Simulation summary

Formula; Symmetry; Theory; Formation energy per atom [eV per atom]; measured
HfZr3Co4Pt4In4; P-43m; r²SCAN; -0.67; -
Na2MnGe2Se6; I4/mcm; r2SCAN+rVV10; -0.74; -
Cr5O12; Pbcn; r2SCAN+U; -1.82; formation enthalpy -2935.1 kJ/mol (298 K)
Y3Sn7; Cmmm; r²SCAN; -0.54; -